Computed values

Compound & Space group & Functional & Plasma frequency [eV] & Fermi velocity v$_F$ (rms) [×10⁵ m/s] & λ × ρ$_0$ [×10⁻¹⁶ Ω m²] & Minimum plasma frequency [eV] & Largest intraband plasma frequency [eV] & ρλ along the most favorable axis [×10⁻¹⁶ Ω m²] \\
\hline
Cu$_6$Au$_5$Si & #71 & r2SCAN meta-GGA & 5.99 & 8.51 & 12.3 & 5.13 & 6.46 & 10.4 \\